orthorhombic CaLa2Ru in Pnma, #62
functional: r2SCAN meta-GGA
ρ_calc: 5.46 g/cm3
cohesive energy (E_coh): 4.26 eV per atom
electronic density of states at the Fermi level N(E_F): 0.85 per eV per atom

InN in F-43m
functional: DFT (PBEsol)
ρ_calc: 6.879 g/cm3
average nearest-neighbor distance: 2.162 Å
a-axis length: 4.992 Å
mean bond length between the In site and its 4 nearest neighbours: 2.162 Å
experiment: density 6.97 g/cm³ (cubic, X-ray), a = 4.98 Å (cubic, 300 K)

tetragonal Cs4PdSn4 in P42/n, #86
functional: DFT (PBE)
net magnetic moment μ: 0.0 μB per atom

tetragonal ZrVC2 in P4/mmm, #123
functional: DFT (PBEsol)
direction-averaged ρλ: 10.45 10⁻¹⁶ Ω m²
in-plane ρλ product: 12.53 10⁻¹⁶ Ω m²
ρ_0 × λ (∥ c): 7.847 10⁻¹⁶ Ω m²
Voigt-Reuss-Hill Poisson ratio ν_VRH: 0.215
aggregate compressional wave velocity V_P: 8.873 km s⁻¹
speed of sound (shear waves, polycrystal): 5.345 km s⁻¹

hexagonal Mg6IrAl2 in P-62m, #189
functional: r2SCAN meta-GGA
net magnetic moment μ: 0.0 μB per atom

CaScMg6B4 in P3m1, wavelength: 700, thickness: 10
functional: r2SCAN meta-GGA
lowest of the three principal plasma energies: 3.01 eV
ratio of the second-largest to the largest principal plasma energy: 1
optical reflectivity at a wavelength of 700 nm: 82 %
localized surface plasmon resonance quality factor −ε_1/ε_2 at 700 nm: 1.32
lightness in CIE L*a*b* colour space: 90
a* (redness/greenness): 2

trigonal IrPtAl3 in P3m1, #156
functional: DFT (PBE)
mean density of states in a window of roughly ±0.2 eV centred on E_F: 0.348 states/eV per atom

orthorhombic VOCl (vanadium(III) oxide chloride) in Pmmn, #59, nanosheet, 2-layer
functional: PBE+D3(BJ)
energy of cleavage: 0.3 J/m2